First-principles data

Calculations on tetragonal PbCo$_{2}$Mg$_{2}$ (space group P4/mbm) with hybrid DFT (HSE06) (remark: doubtful: the cell isn't fully relaxed; another spin order may be lower) yield a net moment of 3.73 μB/formula unit.